Calculated properties

GaAuCu2Se2S2 (space group Fmm2), superlattice with 1/1 periodicity by MACE-MPA-0 (machine-learned potential) => formation energy -0.27 eV/atom
amorphous Al0.5Zr0.5O1.5N0.17 on GaN by dielectric-dependent PBE0 (remark: a learned potential made the glass) => theoretical energy gap of the insulator 5.363 eV
BiTe2Br4 (space group P-1) by r2SCAN+rVV10 => energy above the hull (EAH) 18 meV atom⁻¹, cohesion energy 2.45 eV/atom, ρ_calc 5.29 g/cc, spin-orbit-corrected formation energy per atom -0.477 eV/atom
Ca2TeSe (space group R-3m), for T = 600 K by r2SCAN+rVV10 => a-axis phonon thermal conductivity κph 3.1 W/(m·K), b-axis lattice thermal conductivity 3.1 W/(m·K), κ_lat (c axis) 3.4 W/(m·K)